Simulation summary

r²SCAN run on La3RuGa3Ge2 in P-62m finished: distance to the convex hull = 73 meV/atom, cohesive energy = 4.57 eV per atom, N(EF) = 0.43 per eV per atom, band-structure Sommerfeld coefficient γ_band = 9.18 mJ/(mol K²), mass density = 7.17 g cm⁻³